Calculated properties

Compound  Symmetry  Method  Remark  Result
orthorhombic Ti₃ZnN  Cmcm, #63  r²SCAN  -  conventional cell volume 270.2 Å³; number of formula units Z 4
tetragonal Mo₂Al  I4/mmm, #139  rVV10  -  conventional cell volume 95.36 Å³; number of atoms in the cell 6
CsSnIBr2  P4/mmm  GGA-PBEsol  -  unit cell volume (5 atoms) 206.4 Å³
rhombohedral Ba₂AgCuAl₆  R3̄m, #166  HISS  -  unit cell volume (hexagonal axes) 710.4 Å³; number of atoms in the cell 30
zinc-blende SnC  F-43m  GGA-PBEsol  -  unit-cell volume 127.6 Å³; number of atoms in the cell 8
Fr2CdNiF6  P63/mmc  r2SCAN+U  -  cell volume (40 atoms) 696.4 Å³
Ca3RhCu  Pmmn  GAM  doubtful: it relaxed to a cell whose proportions differ from the given one's by over 8%  volume of the conventional unit cell 267.5 Å³; number of atoms in the cell 10; volume per atom 26.75 Å³
orthorhombic BaSm₂ZnO₅  Pnma, #62  r²SCAN  -  unit cell volume (36 atoms) 525.2 Å³
hexagonal Ca₂Cu₂BiAs  P6̄m2, #187  LDA  -  conventional cell volume (Z = 1) 125.6 Å³
tetragonal Ta₂CN  P4/nmm, #129  WC  -  unit-cell volume 86.38 Å³; number of formula units Z 2
CuAu-ordered InGaP₂  P4̄m2, #115  SevenNet-l3i5 (machine-learned potential)  -  unit cell volume 94.15 Å³; number of formula units Z 1
tetragonal LiBiPb₂O₆  P4/mmm, #123  r²SCAN  -  volume of the conventional unit cell 147.4 Å³; number of formula units Z 1
monoclinic Sr₄BiSbBr₂  P2₁/m, #11  r²SCAN  -  unit cell volume (16 atoms) 600.8 Å³
orthorhombic Ti₂CuAl  Pmmm, #47  PET-MAD-S 1.6 (machine-learned potential)  -  unit cell volume (Z = 2) 119.4 Å³
tetragonal PtNiCoAl₃  P4mm, #99  AM05  -  volume of the unit cell (Z = 1) 74.66 Å³; volume per atom 12.44 Å³
trigonal CoPtCu  P3m1, #156  optB88-vdW  not the ground state  conventional cell volume (3 atoms) 39.66 Å³; volume per atom 13.22 Å³
rhombohedral bismuth ferrite  -  GGA-PBE  -  volume of the conventional unit cell (hexagonal axes) 383.9 Å³; number of formula units Z 6
tetragonal boron antimonide  P4₂/mnm, #136  optB88-vdW  -  unit cell volume (8 atoms) 158.1 Å³; volume per atom 19.76 Å³
NbSiC2  R3m  GGA-PBE  -  volume of the conventional unit cell (hexagonal axes) 148.8 Å³; number of atoms in the cell 12
Cu2MoTe5  P-1  r2SCAN+rVV10  -  unit cell volume 2120 Å³; number of formula units Z 10
hexagonal Sc₂TiO  P6₃/mmc, #194  PBEsol+U  -  cell volume 126.1 Å³; number of atoms in the cell 8
orthorhombic lithium aluminate  Cmmm, #65  PBEsol+D3(BJ)  -  cell volume V 166.3 Å³; number of atoms in the cell 16
hexagonal LiVTe₂  P6₃/mmc, #194  PET-OMat-S (machine-learned potential)  -  cell volume 173.3 Å³; number of formula units Z 2
K3TlPa2Se6  C2/m  r2SCAN+rVV10  -  cell volume 748.3 Å³; number of atoms in the cell 24
rhombohedral ZnTlAs₃O₆  R3, #146  r²SCAN  -  unit cell volume (hexagonal axes, 33 atoms) 581.2 Å³; volume per atom 17.61 Å³
rhombohedral LiBaB₉O₁₅  R3̄c, #167  r2SCAN0  -  volume of the conventional unit cell (hexagonal axes, Z = 6) 1769 Å³
CsRb2NiF6  R-3  PBE+U  -  volume of the conventional unit cell (hexagonal axes) 608.7 Å³; number of formula units Z 3
tetragonal SrSb₄O₆Br₂  I4/mmm, #139  SevenNet-l3i5+D3(BJ) (machine-learned potential)  -  cell volume (26 atoms) 457.5 Å³
hexagonal Pt₂B  P6₃/mmc, #194  BLYP  -  unit cell volume 82.80 Å³; number of atoms in the cell 6
orthorhombic K₂Ni₃Te₄  Fmmm, #69  r2SCAN+rVV10  -  cell volume (36 atoms) 969.8 Å³
LaPtAu2  C2/c  r²SCAN  -  unit-cell volume (16 atoms) 346.5 Å³
orthorhombic Y₂Rh₂PbSi  Imma, #74  HSE06  -  unit cell volume (Z = 4) 503.3 Å³